DFT results

When La4Sb2Sn [I-42d] is calculated with r2SCAN meta-GGA, the first-step mass gain due to Al uptake is 2.0 %.